Computed values

| Compound | Space group | Method | Result |
|---|---|---|---|
| Ba2Mg6In | P-3m1 | GGA-PBEsol | cell volume V (9 atoms) 264.7 Å³; volume per atom 29.41 Å³ |
| AuSb$_{2}$S$_{2}$ | P2$_{1}$/m | r2SCAN+rVV10 | unit cell volume (Z = 2) 237.0 Å³ |
| ScBr$_{3}$ | Pm$\bar{3}$m | MACE-MPA-0 (machine-learned potential) | unit cell volume (Z = 1) 152.4 Å³ |
| Y2ScCS2 | P63/mmc | r²SCAN | unit-cell volume 224.3 Å³; number of formula units Z 2 |
| PtNi$_{2}$O$_{6}$ | P$\bar{3}$1m | r2SCAN+rVV10 | conventional cell volume (9 atoms) 92.97 Å³ |
| Ni$_{2}$PtCoFe$_{4}$ | P4mm | GGA-PBE | volume of the unit cell 97.65 Å³; number of atoms in the cell 8 |
| LaMg$_{2}$Ca | Fm$\bar{3}$m | r2SCAN+D4 | conventional cell volume 498.5 Å³; number of atoms in the cell 16 |
| MnCuSi2 | P21 | PET-OMat-S (machine-learned potential) | unit cell volume (Z = 2) 94.73 Å³; volume per atom 11.84 Å³ |
| Al | Fm-3m | RPBE | cell volume V (4 atoms) 65.44 Å³ |
| CoCrB | Pnma | GGA-PBEsol | conventional cell volume 105.0 Å³; number of atoms in the cell 12 |
| CsAgFeF6 | C2/c | r2SCAN+U | cell volume V 617.0 Å³; number of formula units Z 4 |
| Nb$_{4}$Ta$_{3}$Sc | P4/mmm | PET-OMat-S (machine-learned potential) | unit cell volume (8 atoms) 149.9 Å³ |